At the r2SCAN+rVV10 level, Zn5Te4S [Imm2] shows a gap slope with pressure of 48.5 meV/GPa, a calculated gap slope with log volume of -2.72 eV, a calculated least direct gap slope with log volume of -2.77 eV and a hydrostatic bulk modulus of 56.1 GPa.

At the DFT-r2SCAN level, titanite-type CaGe₂O₅ [C2/c] shows a gap slope with pressure of 70.8 meV/GPa, a calculated gap slope with log volume of -9.52 eV, a calculated least direct gap slope with log volume of -9.33 eV and a hydrostatic bulk modulus of 134 GPa.

According to r2SCAN+rVV10, L-SbOF has a gap slope with pressure of -35.3 meV/GPa, a calculated gap slope with log volume of 1.04 eV, a calculated least direct gap slope with log volume of 0.59 eV and a hydrostatic bulk modulus of 29.6 GPa.